Sr5LaV2O7N3 in P-1
functional: r2SCAN meta-GGA
unit cell volume: 546.8 Å³
number of formula units Z: 2